| Formula | Space group | Method | Remark | Result |
|---|---|---|---|---|
| Cu₄GaFe₃S₈ | C2, no. 5 | DFT (r2SCAN) | not the ground state | unit cell volume 587.1 Å³; number of atoms in the cell 32 |
| Cu₂MnSnTe₄ | I4̄2m, no. 121 | MACE-MPA-0 (machine-learned potential) | - | unit cell volume (16 atoms) 481.8 Å³ |
| Mg₂HgCdS₄ | I4̄2m, no. 121 | DFT (r2SCAN) | - | unit cell volume 385.9 Å³; number of formula units Z 2 |
| MgNi₂In | P6₃/mmc, no. 194 | DFT-PBEsol | - | unit cell volume 118.8 Å³; number of formula units Z 2; volume per atom 14.85 Å³ |
| Cs₂LiLaF₆ | Fm3̄m, no. 225 | DFT (r2SCAN) | - | unit cell volume (40 atoms) 723.2 Å³ |
| BeZn₃STe₃ | R3m, no. 160 | r²SCAN0 | - | unit cell volume (hexagonal axes) 587.9 Å³; number of formula units Z 3 |
| LiV₂P₂O₈ | P2₁, no. 4 | PBE+U | - | unit cell volume 296.9 Å³; number of atoms in the cell 26; volume per atom 11.42 Å³ |
| Bi2O3 | R-3c | r²SCANh | - | unit cell volume (hexagonal axes, 30 atoms) 482.4 Å³ |
| ScBN₂ | P3m1, no. 156 | DFT-PBE | - | unit cell volume 41.20 Å³; number of atoms in the cell 4 |
| AgAl₄ | I4/mmm, no. 139 | DFT-PBEsol | - | unit cell volume 162.0 Å³; number of atoms in the cell 10; volume per atom 16.20 Å³ |
| CaMgLuWO₆ | Cm, no. 8 | DFT (r2SCAN) | - | unit cell volume 243.7 Å³; number of atoms in the cell 20 |
| Sc₂CuSiN₄ | P6̄m2, no. 187 | PET-OMat-S (machine-learned potential) | - | unit cell volume (Z = 1) 94.41 Å³; volume per atom 11.80 Å³ |